{"compound": "UAl3C3 (uranium aluminum carbide)", "space_group": "P6_3/mmc", "method": "DFT-r2SCAN", "unscreened Drude plasma energy [eV]": 2.30, "smallest principal Drude plasma energy ħω_p [eV]": 0.17, "lowest volume plasmon energy Ep [eV]": 17.95, "solar-weighted absorptance of an optically thick sample [%]": 65, "visible light transmission (VLT) through a 10 nm film [%]": 41, "spectral width of the hyperbolic regime [eV]": 0.21}
{"compound": "intermetallic SrCoAl4", "space_group": "Pmma", "method": "DFT-r2SCAN", "unscreened Drude plasma energy [eV]": 3.62, "smallest principal Drude plasma energy ħω_p [eV]": 3.10, "lowest volume plasmon energy Ep [eV]": 14.13, "solar-weighted absorptance of an optically thick sample [%]": 47, "visible light transmission (VLT) through a 10 nm film [%]": 20, "spectral width of the hyperbolic regime [eV]": 0.00}
{"compound": "intermetallic SrPt2In3", "space_group": "Cmcm", "method": "DFT-r2SCAN", "unscreened Drude plasma energy [eV]": 4.31, "smallest principal Drude plasma energy ħω_p [eV]": 3.01, "lowest volume plasmon energy Ep [eV]": 11.69, "solar-weighted absorptance of an optically thick sample [%]": 42, "visible light transmission (VLT) through a 10 nm film [%]": 25, "spectral width of the hyperbolic regime [eV]": 0.00}
{"compound": "Mn2Ni9As (manganese nickel arsenide)", "space_group": "P4/mmm", "method": "DFT-r2SCAN", "unscreened Drude plasma energy [eV]": 4.31, "smallest principal Drude plasma energy ħω_p [eV]": 4.09, "lowest volume plasmon energy Ep [eV]": 13.33, "localized surface plasmon resonance quality factor −ε1/ε2 at 633 nm": 0.16, "solar-weighted absorptance of an optically thick sample [%]": 37, "visible light transmission (VLT) through a 10 nm film [%]": 17}
{"compound": "Ba2MgIn2", "space_group": "C2/m", "method": "DFT-r2SCAN", "unscreened Drude plasma energy [eV]": 2.18, "smallest principal Drude plasma energy ħω_p [eV]": 1.83, "lowest volume plasmon energy Ep [eV]": 9.74, "solar-weighted absorptance of an optically thick sample [%]": 48, "visible light transmission (VLT) through a 10 nm film [%]": 30, "spectral width of the hyperbolic regime [eV]": 0.00}
{"compound": "Sr2IrO4 (distrontium iridium tetroxide)", "space_group": "I4/mmm", "method": "DFT-r2SCAN", "unscreened Drude plasma energy [eV]": 2.68, "smallest principal Drude plasma energy ħω_p [eV]": 0.19, "lowest volume plasmon energy Ep [eV]": 1.48, "width of the transparent window on the high-energy side of the plasmon [eV]": 0.93, "solar-weighted absorptance of an optically thick sample [%]": 71, "visible light transmission (VLT) through a 10 nm film [%]": 91}
{"compound": "VRh2Pt", "space_group": "P4/mmm", "method": "DFT-r2SCAN", "unscreened Drude plasma energy [eV]": 5.09, "smallest principal Drude plasma energy ħω_p [eV]": 4.99, "lowest volume plasmon energy Ep [eV]": 22.40, "localized surface plasmon resonance quality factor −ε1/ε2 at 633 nm": 0.25, "solar-weighted absorptance of an optically thick sample [%]": 29, "visible light transmission (VLT) through a 10 nm film [%]": 8}
{"compound": "YScPd14", "space_group": "P4/mmm", "method": "DFT-r2SCAN", "unscreened Drude plasma energy [eV]": 3.92, "smallest principal Drude plasma energy ħω_p [eV]": 3.39, "lowest volume plasmon energy Ep [eV]": 8.47, "localized surface plasmon resonance quality factor −ε1/ε2 at 633 nm": 0.15, "solar-weighted absorptance of an optically thick sample [%]": 37, "visible light transmission (VLT) through a 10 nm film [%]": 24}
{"compound": "intermetallic TaNb4Mn5", "space_group": "P4/mmm", "method": "DFT-r2SCAN", "unscreened Drude plasma energy [eV]": 4.87, "smallest principal Drude plasma energy ħω_p [eV]": 4.57, "lowest volume plasmon energy Ep [eV]": 10.98, "solar-weighted absorptance of an optically thick sample [%]": 41, "visible light transmission (VLT) through a 10 nm film [%]": 9, "spectral width of the hyperbolic regime [eV]": 0.00}
{"compound": "intermetallic LaNiRh", "space_group": "P-6m2", "method": "DFT-r2SCAN", "unscreened Drude plasma energy [eV]": 2.11, "smallest principal Drude plasma energy ħω_p [eV]": 2.02, "lowest volume plasmon energy Ep [eV]": 9.94, "solar-weighted absorptance of an optically thick sample [%]": 41, "visible light transmission (VLT) through a 10 nm film [%]": 16, "spectral width of the hyperbolic regime [eV]": 0.00}
{"compound": "HfTiPd2Cu2In2", "space_group": "P-4m2", "method": "DFT-r2SCAN", "unscreened Drude plasma energy [eV]": 3.60, "smallest principal Drude plasma energy ħω_p [eV]": 3.50, "lowest volume plasmon energy Ep [eV]": 13.27, "solar-weighted absorptance of an optically thick sample [%]": 49, "visible light transmission (VLT) through a 10 nm film [%]": 32, "spectral width of the hyperbolic regime [eV]": 0.00}
{"compound": "ZrTi4Ru5", "space_group": "P4/mmm", "method": "DFT-r2SCAN", "unscreened Drude plasma energy [eV]": 4.43, "smallest principal Drude plasma energy ħω_p [eV]": 4.15, "lowest volume plasmon energy Ep [eV]": 11.01, "solar-weighted absorptance of an optically thick sample [%]": 43, "visible light transmission (VLT) through a 10 nm film [%]": 11, "spectral width of the hyperbolic regime [eV]": 0.00}
{"compound": "Ta5Nb4Al", "space_group": "C2/m", "method": "DFT-r2SCAN", "unscreened Drude plasma energy [eV]": 3.27, "smallest principal Drude plasma energy ħω_p [eV]": 2.88, "lowest volume plasmon energy Ep [eV]": 21.23, "localized surface plasmon resonance quality factor −ε1/ε2 at 633 nm": 0.53, "solar-weighted absorptance of an optically thick sample [%]": 33, "visible light transmission (VLT) through a 10 nm film [%]": 24}
{"compound": "Ni9Ge2Si", "space_group": "P4/mmm", "method": "DFT-r2SCAN", "unscreened Drude plasma energy [eV]": 1.94, "smallest principal Drude plasma energy ħω_p [eV]": 1.83, "lowest volume plasmon energy Ep [eV]": 19.06, "localized surface plasmon resonance quality factor −ε1/ε2 at 633 nm": 0.51, "solar-weighted absorptance of an optically thick sample [%]": 33, "visible light transmission (VLT) through a 10 nm film [%]": 18}
{"compound": "YbNiIn2", "space_group": "Cmcm", "method": "DFT-r2SCAN", "unscreened Drude plasma energy [eV]": 3.89, "smallest principal Drude plasma energy ħω_p [eV]": 3.62, "lowest volume plasmon energy Ep [eV]": 12.44, "solar-weighted absorptance of an optically thick sample [%]": 41, "visible light transmission (VLT) through a 10 nm film [%]": 24, "spectral width of the hyperbolic regime [eV]": 0.00}
{"compound": "Zr3Mo", "space_group": "P4/mmm", "method": "DFT-r2SCAN", "unscreened Drude plasma energy [eV]": 5.57, "smallest principal Drude plasma energy ħω_p [eV]": 4.44, "lowest volume plasmon energy Ep [eV]": 11.96, "localized surface plasmon resonance quality factor −ε1/ε2 at 633 nm": 0.18, "solar-weighted absorptance of an optically thick sample [%]": 37, "visible light transmission (VLT) through a 10 nm film [%]": 25}